Computed values

| compound | symmetry | functional | cell volume [Å³] | number of formula units Z |
|---|---|---|---|---|
| cubic Bi12 O20 Zr1 | #197 | GGA-PBEsol | 1056 | 2 |